When intermetallic CrAl$_2$ (#63) is calculated with r2SCAN meta-GGA, the states at the Fermi level per eV per atom of its element (Cr 3d) is 0.53 and the states at the Fermi level per eV per atom of its element (Al 3p) is 0.11. We ran r2SCAN meta-GGA on the lanthanum hafnium fluoride LaHf$_2$F$_{11}$ (#72) and found that its bulk over shear modulus is 1.92, its longitudinal sound speed is 5.25 km/s, its transverse sound speed is 2.91 km/s, its mean sound speed is 3.24 km/s, its Debye temperature is 386 K and its minimum lattice thermal conductivity is 0.99 W/(m K). When the sodium iron iridium oxide Na$_2$FeIrO$_6$ (#8) is calculated with r²SCAN+U, the volume is 10.9 Å³/atom. When the indium vanadium fluoride InVF$_4$ (#15) is calculated with r²SCAN+U, the electron mass (normal to the ab plane) is 15 m_e and the electron mass (along b) is 23 m_e. We ran r²SCAN+U+rVV10 on Rb4MnBr6 (R-3c) and found that its electron effective mass is 0.39 m_e. When C4H8Br2CdO4Pb2 (P-1) is calculated with r²SCAN+rVV10, the electron effective mass is 1.70 m_e. When a $\mathrm{As_{Sn}}$ center in titanium tin nitride Ti$_2$SnN (#194) (1 out of 8) is calculated with DFT (PBEsol), the density of states within about 0.4 eV of the Fermi level is 0.651 states/eV per atom. We ran r²SCAN+rVV10 on CsInP$_2$S$_7$ (#5) and found that its electrons per atom (filled shells, S 3p) is 4.6 and its band centre from the valence band top (filled shells, S 3p) is -2.26 eV. We ran HSE06 hybrid DFT on BaCo2(PO4)2 (P21/c) and found that its sizes of the largest moments within atomic spheres (Co) is 2.56 μB. When intermetallic Ca$_3$AgGa (#63) is calculated with r2SCAN meta-GGA, the states at the Fermi level per eV per atom of its element (Ca 3d) is 0.52, the states at the Fermi level per eV per atom of its element (Ag 4d) is 0.060, the states at the Fermi level per eV per atom of its element (Ga 4s) is 0.018 and the states at the Fermi level per eV per atom of its element (Ga 4p) is 0.88. When Ru2SbAs3 (Pm) (at 600 K) is calculated with r2SCAN meta-GGA, the lattice thermal conductivity is 10 W/(m K), the isotopically pure lattice thermal conductivity is 11 W/(m K), the lattice thermal conductivity in 100 nm grains is 7.5 W/(m K), the lattice thermal diffusivity is 4.6 mm²/s, the isochoric heat capacity is 2.25 MJ/(m³ K) and the heat capacity weighted anharmonic linewidth percent of frequency is 0.73. When intermetallic CaAuZnAl$_2$ (#44) is calculated with r2SCAN meta-GGA, the mean Bader basin volume (Ca) is 14.3 Å³, the mean Bader basin volume (Au) is 33.5 Å³, the mean Bader basin volume (Zn) is 19.4 Å³ and the mean Bader basin volume (Al) is 16.2 Å³. We ran r2SCAN meta-GGA on intermetallic NbVMn$_4$ (#216) and found that its field gradient Vzz (Nb) is -0.74 ×10²¹ V/m², its field gradient's asymmetry (Nb) is 0.00, its quadrupole coupling size (Nb) is 5.69 MHz, its highest NQR line (Nb) is 0.949 MHz, its field gradient Vzz (V) is 0.71 ×10²¹ V/m² and its field gradient's asymmetry (V) is 0.00. When CsFe$_3$(SeO$_3$)$_2$F$_6$ (#164) is calculated with HSE06 hybrid DFT, the calculated band gap is 3.73 eV. We ran Boltzmann equation in r²SCAN on MgHfO3 (R-3) (temperature: 300) and found that its mean lattice thermal conductivity at 300 K by the Boltzmann equation in r2SCAN is 9.40 W/(m K), its lattice thermal conductivity in r2SCAN at 300 K in the worst direction is 9.34 W/(m K), its ratio of the best direction's lattice thermal conductivity to the worst's at 300 K by the Boltzmann equation in r2SCAN is 1.02, its mean width of the phonons, as a share of their frequency, at 300 K by the Boltzmann equation in r2SCAN is 1.74 % and its share of the lattice thermal conductivity that is tunnelling between modes at 300 K by the Boltzmann equation in r2SCAN is 3.32 %. We ran DFT (PBEsol) on intermetallic Rh$_4$IrPtAl$_6$ (#123) and found that its density is 9.929 g/cm³, its mean distance to the nearest neighbour is 2.580 Å, its lattice constant a is 2.949 Å, its lattice constant c is 18.48 Å and its mean distance from the Ir site to its 8 nearest neighbours is 2.588 Å. We ran r2SCAN meta-GGA on CaZr(AsO4)2 (I-4m2) (at 600 K) and found that its frequency below which heat is carried (50%) is 81 cm-1 and its frequency below which heat is carried (90%) is 207 cm-1. When ErBi$_2$O$_4$Cl (#123) is calculated with r²SCAN with spin–orbit coupling, the undoped Seebeck coefficient (900 K) is -627 μV/K. We ran r2SCAN meta-GGA on intermetallic Ti$_3$Nb$_3$Ir$_2$ (#155) and found that its unscreened plasma energy of free electrons is 3.54 eV, its least unscreened plasma energy over polarisations is 3.46 eV, its lowest plasmon is 13.51 eV, its plasmonic quality −ε1/ε2 at 633 nm is 0.17, its sunlight absorbed by an opaque piece is 35 % and its daylight through a 10 nm film is 13 %. We ran HSE06 hybrid DFT on intermetallic TiV$_2$Nb$_2$Cr$_2$ (#12) and found that its calculated band gap is 0.00 eV. We ran DFT-LDA on a neutral V vacancy (site 1 of 2) in TiV5Sb2 (P-4m2) (32-atom cell) and found that its density of states within about 0.4 eV of the Fermi level is 1.142 states/eV per atom. We ran r2SCAN meta-GGA on intermetallic MgPd$_6$Tl (#107) and found that its calculated band gap is 0.00 eV. We ran r2SCAN meta-GGA on the tantalum ruthenium phosphide TaRuP (#216) and found that its hole mass (harmonic mean over directions) is 0.618 m_e. We ran r2SCAN meta-GGA on intermetallic AuNi$_3$Sn$_3$ (#8) and found that its lattice constant a is 12.05 Å, its lattice constant b is 4.026 Å, its lattice constant c is 5.244 Å, its density is 10.03 g/cm³, its mean distance to the nearest neighbour is 2.570 Å and its β of the conventional cell is 108.4 °.